GGA-PBE gives manganese aluminum boride MAB phase a unit cell volume of 90.76 Å³, a number of formula units Z of 2 and a volume per atom of 9.076 Å³. HSE gives tetragonal Cs1 H4 Pd1 Rb1 (space group I-4m2, No. 119) a unit-cell volume (14 atoms) of 331.2 Å³.